{"compound": "orthorhombic Sr2Si5N8(001) surface", "space_group": "Pmn21", "system": "terminated by Si over Sr, from the bulk band edges", "method": "HSE", "surface ionisation energy [eV]": 3.99}
{"compound": "BaNi2(PO4)2", "space_group": "R-3", "system": "(0001) surface, ending in half a plane of Ba over O, from the bulk band edges", "method": "r2SCAN+U", "surface ionisation energy [eV]": 5.04}
{"compound": "triclinic PrMoO4Br(100) surface", "space_group": "P-1", "system": "terminated by O over O and Br, from the bulk band edges", "method": "HSE", "remark": "4f levels left out", "surface ionisation energy [eV]": 7.94}
{"compound": "MgLa2RhO6", "space_group": "P21/c", "system": "(010) surface, 11.2 Å film", "method": "HSE", "remark": "doubtful: this k-mesh is coarse for a metal", "surface ionisation energy [eV]": 6.16}
{"compound": "olivine-type MgAl2S4(110) surface", "system": "terminated by AlS4 over Mg, from the bulk band edges", "method": "r²SCAN", "surface ionisation energy [eV]": 7.49}
{"compound": "orthorhombic TiCo2NiSi2(100) surface", "space_group": "Pmn21", "system": "3.6 Å film", "method": "HSE", "surface ionisation energy [eV]": 4.05}
{"compound": "InB3N4", "space_group": "P3m1", "system": "(11-20) surface, 5.5 Å film", "method": "r2SCAN+SOC", "remark": "doubtful: the cells may differ in a second way, such as a distortion that only some of them made, so their differences needn't come from the stated change", "surface ionisation energy [eV]": 5.20}
{"compound": "tetragonal Ag2HgSiSe4(103) surface", "space_group": "I-42m", "system": "terminated by Se over Si, from the bulk band edges", "method": "HSE", "surface ionisation energy [eV]": 5.97}
{"compound": "BiAlS3", "space_group": "P21/c", "system": "(10-2) surface, ending in S over Bi, from the bulk band edges", "method": "HSE", "surface ionisation energy [eV]": 6.04}
{"compound": "Mg2ZnSb2", "space_group": "P3m1", "system": "(01-11) surface, ending in Sb over Zn, from the bulk band edges", "method": "HSE", "surface ionisation energy [eV]": 5.30}
{"compound": "orthorhombic Ni3Nb7O20(100) surface", "space_group": "Cmmm", "method": "r²SCAN", "surface ionisation energy [eV]": 5.15}
{"compound": "ScCuO2", "system": "slab model of the (11-20) surface, about 10 Å thick, with Al for the outermost Sc", "method": "optPBE-vdW", "ionisation energy [eV]": 5.44}